Computed values

| compound | symmetry | system | method | result |
|---|---|---|---|---|
| MgTiRh4Zn2 | P4/mmm | - | DFT (r2SCAN) | Mg root mean square displacement (1D RMSD) at 0 K 0.051 Å; Ti root mean square displacement (1D RMSD) at 0 K 0.043 Å; Rh root mean square displacement (1D RMSD) at 0 K 0.035 Å; Zn root mean square displacement (1D RMSD) at 0 K 0.040 Å |
| monoclinic Br2O2Pb4S(010) surface | C2/m, #12 | 4.1 Å film | DFT (r2SCAN) | γ_surf 0.3 J m⁻² |